DFT results

| compound | space group | functional | remark | result |
|---|---|---|---|---|
| copper aluminum diselenide | P4_2/m | r2SCAN+rVV10 | - | elastic constant (C11) 26.1 GPa; elastic constant (C12) 15.3 GPa; elastic constant (C13) 5.7 GPa; elastic constant (C33) 56.8 GPa; elastic constant (C44) 4.1 GPa; elastic constant (C66) 15.1 GPa |
| Ga4AuAg | P4/mmm | r2SCAN | - | elastic constant (C11) 102 GPa; elastic constant (C12) 56.2 GPa; elastic constant (C13) 71.7 GPa; elastic constant (C33) 82.8 GPa; elastic constant (C44) 21.7 GPa; elastic constant (C66) 6.4 GPa |
| C22H34Cu2I2O4S4 | C2/m | r2SCAN+rVV10 | - | elastic constant (C46) 1.0 GPa |
| SnK3Se3 | P2_1/c | r2SCAN+rVV10 | - | elastic constant (C44) 10.8 GPa; elastic constant (C55) 12.7 GPa; elastic constant (C66) 11.5 GPa; elastic constant (C15) 0.5 GPa; elastic constant (C25) -0.1 GPa; elastic constant (C35) 3.2 GPa |
| GaInBi2O6 | P2_1/c | r2SCAN | - | elastic constant (C11) 251 GPa; elastic constant (C12) 129 GPa; elastic constant (C13) 130 GPa; elastic constant (C22) 216 GPa; elastic constant (C23) 117 GPa; elastic constant (C33) 242 GPa |
| In2Te2Se | Cc | r2SCAN+rVV10 and r2SCAN | - | elastic constant (C46) -4.7 GPa |
| Cu2NiY | Cmcm | r2SCAN | - | elastic constant (C11) 168 GPa; elastic constant (C12) 78.6 GPa; elastic constant (C13) 112 GPa; elastic constant (C22) 171 GPa; elastic constant (C23) 64.8 GPa; elastic constant (C33) 140 GPa |
| Ti2K3Br9 | P2_1 | r2SCAN+U+rVV10 | elastically unstable | elastic constant (C46) -0.7 GPa |
| Mg14FeCrO16 | Pmmm | r2SCAN+U | - | elastic constant (C44) 132 GPa; elastic constant (C55) 131 GPa; elastic constant (C66) 146 GPa |
| WCrZn2O6 | P2_1/c | r2SCAN+U | - | elastic constant (C46) 4.0 GPa |
| MoV2Ti4 | R-3m | r2SCAN | - | elastic constant (C11) 195 GPa; elastic constant (C12) 117 GPa; elastic constant (C13) 89.5 GPa; elastic constant (C33) 189 GPa; elastic constant (C44) 53.7 GPa; elastic constant (C14) -4.0 GPa |
| Cr2FeCuO7 | P1 | r2SCAN+U | - | elastic constant (C44) 48.6 GPa; elastic constant (C55) 50.3 GPa; elastic constant (C66) 51.4 GPa; elastic constant (C14) 7.6 GPa; elastic constant (C15) -12.3 GPa; elastic constant (C16) 10.0 GPa |
| Y2MgZn3Ga4 | P-4m2 | r2SCAN | - | elastic constant (C11) 133 GPa; elastic constant (C12) 49.1 GPa; elastic constant (C13) 51.7 GPa; elastic constant (C33) 145 GPa; elastic constant (C44) 53.3 GPa; elastic constant (C66) 53.7 GPa |
| Ga4Cu3MnY2 | P-4m2 | r2SCAN | - | elastic constant (C11) 144 GPa; elastic constant (C12) 65.9 GPa; elastic constant (C13) 79.6 GPa; elastic constant (C33) 142 GPa; elastic constant (C44) 57.6 GPa; elastic constant (C66) 48.8 GPa |
| BiSnGa2 | P2_1/m | r2SCAN+rVV10 | elastically unstable | elastic constant (C46) -1.9 GPa |
| Ta3CrS6 | P6_322 | r2SCAN | - | elastic constant (C11) 229 GPa; elastic constant (C12) 56.8 GPa; elastic constant (C13) 37.2 GPa; elastic constant (C33) 137 GPa; elastic constant (C44) 67.5 GPa |